DFT results

Calculations on RbCdPO4 [I-4] with r2SCAN yield a unit-cell volume (14 atoms) of 266.2 Å³.
With r2SCAN, we obtain for CdHg3STe3 [#25] a unit-cell volume of 262.5 Å³, a number of atoms in the cell of 8 and a volume per atom of 32.82 Å³.
With SevenNet-l3i5 (machine-learned potential), we obtain for TaSiC2 [#186] a unit-cell volume (8 atoms) of 99.60 Å³.
With r2SCAN, we obtain for BaV4TlAs4 [#123] a unit-cell volume of 222.4 Å³ and a number of atoms in the cell of 10.
With r2SCAN, we obtain for VFe2Pt8 [#12] a unit-cell volume (22 atoms) of 323.2 Å³.
Calculations on MgCd2Hg2Te5 [#44] with PET-OMAD-S (machine-learned potential) yield a unit-cell volume of 684.4 Å³ and a number of formula units Z of 2.
Calculations on LiInO2 (lithium indium oxide) [#141] with HSE06 yield a unit-cell volume (Z = 4) of 174.7 Å³ and a volume per atom of 10.92 Å³.
With HSE06+D3, we obtain for In6S7 (hexaindium heptasulfide) [#11] a unit-cell volume (26 atoms) of 574.6 Å³.
With r2SCAN, we obtain for Sc3VH8 [Pm-3m] a unit-cell volume of 97.68 Å³ and a number of atoms in the cell of 12.
With r2SCAN, we obtain for Co2GaAs [#4] a unit-cell volume of 101.0 Å³ and a number of atoms in the cell of 8.
With r2SCAN, we obtain for Zn3Te2Se [#9] a unit-cell volume of 636.5 Å³, a number of formula units Z of 4 and a volume per atom of 26.52 Å³.
Calculations on Hf2Zr4S3 [#2] with PET-MAD-S 1.6 (machine-learned potential) yield a unit-cell volume of 180.0 Å³, a number of atoms in the cell of 9 and a volume per atom of 20.00 Å³.
Calculations on CaAl2Si2-type BaCd2As2 [#164] with PBE yield a unit-cell volume (5 atoms) of 141.4 Å³ and a volume per atom of 28.29 Å³.
With PET-OMat-S (machine-learned potential), we obtain for WTaGeSi3 [#99] a unit-cell volume of 87.78 Å³, a number of atoms in the cell of 6 and a volume per atom of 14.63 Å³.
Calculations on BaAlGaO4 [#173] with SevenNet-0+D3(BJ) (machine-learned potential) yield a unit-cell volume of 218.9 Å³ and a number of formula units Z of 2.
Calculations on K2SrCd2Te4 [#12] with PET-OMat-S (machine-learned potential) yield a unit-cell volume of 679.3 Å³ and a number of atoms in the cell of 18.
With HSE06, we obtain for YCuSTe [#166] a unit-cell volume (hexagonal axes) of 570.8 Å³ and a number of formula units Z of 6.
With r2SCAN, we obtain for SrMn2GaGe [I4mm] a unit-cell volume of 205.7 Å³ and a number of atoms in the cell of 10.
Calculations on Mg2ZrIr3 [#65] with r2SCAN yield a unit-cell volume (24 atoms) of 378.0 Å³.
Calculations on GeF4 (germanium tetrafluoride) [#217] with PET-OMat-S+D3(BJ) (machine-learned potential) yield a unit-cell volume of 166.1 Å³, a number of atoms in the cell of 10 and a volume per atom of 16.61 Å³.
With r2SCAN, we obtain for NaScAs2O7 [#5] a unit-cell volume of 287.3 Å³ and a number of atoms in the cell of 22.
With rev-vdW-DF2, we obtain for GeGa2S4 [#166] a unit-cell volume (hexagonal axes, Z = 3) of 403.2 Å³.
With r2SCAN+D3(BJ)-ATM, we obtain for Al (aluminum) [#63] a unit-cell volume of 67.91 Å³ and a number of atoms in the cell of 4.
With r2SCAN, we obtain for HfAlB4 [#191] a unit-cell volume (Z = 1) of 55.20 Å³ and a volume per atom of 9.200 Å³.